{"formula": "In₂SnTe (indium tin telluride)", "sg": "I4̄2d", "case": "(111)-oriented surface", "xc": "r2SCAN+rVV10", "surface formation energy [J/m²]": 0.56}
{"formula": "barium metaniobate (BaNb₂O₆)", "sg": "Pmma", "case": "(001)-oriented surface, terminated by 2 O over Nb₂O₂", "xc": "r2SCAN", "surface formation energy [J/m²]": 0.97}
{"formula": "MnFe₄Ge (manganese iron germanide)", "sg": "Cmmm", "case": "(131)-oriented surface", "xc": "r2SCAN", "surface formation energy [J/m²]": 1.90}
{"formula": "Y-Pt-Pd-In compound Y₃PtPd₂In₃", "sg": "P6̄2m", "case": "(101̄0)-oriented surface, 6.6 Å thick layer", "xc": "r2SCAN", "surface formation energy [J/m²]": 1.36}